## vertical MoxW1−xTe2 (x = 0.5)/WSe2 heterostructure of monolayers
HSE06 with r2SCAN's spin-orbit shift results
calculated bandgap of WSe2: 1.72 eV
calculated bandgap of Mo0.5W0.5Te2: 1.29 eV

## MgAl2S4 on ZrS3
HSE06 with r2SCAN's spin-orbit shift results
calculated bandgap of ZrS3: 2.013 eV
calculated bandgap of MgAl2S4: 3.018 eV

## vertical MoSe2/HfNCl heterostructure of monolayers
HSE06 with r2SCAN's spin-orbit shift results
calculated bandgap of HfNCl: 3.373 eV
calculated bandgap of MoSe2: 1.795 eV

## YOI on HfNI
HSE06 with r2SCAN's spin-orbit shift results
calculated bandgap of HfNI: 1.37 eV
calculated bandgap of YOI: 4.44 eV

## HfS3 on MoO3
HSE06 with r2SCAN's spin-orbit shift results
remark: unreliable, as it has next to no gap
calculated bandgap of MoO3: 3.04 eV
calculated bandgap of HfS3: 1.94 eV

## vertical PdSe2/WTeS heterostructure of monolayers
HSE06 with r2SCAN's spin-orbit shift results
calculated bandgap of WTeS: 1.65 eV
calculated bandgap of PdSe2: 2.25 eV

## SrFI on SnSe2
HSE06 with r2SCAN's spin-orbit shift results
calculated bandgap of SnSe2: 1.45 eV
calculated bandgap of SrFI: 5.42 eV

## vertical PtSSe/WTeSe heterostructure of monolayers
HSE06 with r2SCAN's spin-orbit shift results
calculated bandgap of WTeSe: 1.49 eV
calculated bandgap of PtSSe: 2.11 eV

## vertical YOI/MoSTe heterostructure of monolayers
HSE06 with r2SCAN's spin-orbit shift results
calculated bandgap of MoSTe: 1.49 eV
calculated bandgap of YOI: 4.44 eV

## vertical HfNI/antimonene heterostructure of monolayers
HSE06 with r2SCAN's spin-orbit shift results
calculated bandgap of antimonene: 1.47 eV
calculated bandgap of HfNI: 1.37 eV

## GaS on WTe2
HSE06 with r2SCAN's spin-orbit shift results
calculated bandgap of WTe2: 1.139 eV
calculated bandgap of GaS: 3.297 eV

## vertical InSe/PbI2 heterostructure of monolayers
HSE06 with r2SCAN's spin-orbit shift results
calculated bandgap of PbI2: 2.54 eV
calculated bandgap of InSe: 2.39 eV

## vertical In2Se3-oct/GeI2 heterostructure of monolayers
HSE06 with r2SCAN's spin-orbit shift results
calculated bandgap of GeI2: 2.665 eV
calculated bandgap of In2Se3-oct: 1.504 eV

## vertical SrFI/PtSe2 heterostructure of monolayers
HSE06 with r2SCAN's spin-orbit shift results
calculated bandgap of PtSe2: 1.74 eV
calculated bandgap of SrFI: 5.42 eV

## vertical HfSeS/ZrSSe heterostructure of monolayers
HSE06 with r2SCAN's spin-orbit shift results
calculated bandgap of ZrSSe: 1.376 eV
calculated bandgap of HfSeS: 1.411 eV

## vertical ZrNBr/In2Se3-tet heterostructure of monolayers
HSE06 with r2SCAN's spin-orbit shift results
calculated bandgap of In2Se3-tet: 1.50 eV
calculated bandgap of ZrNBr: 2.58 eV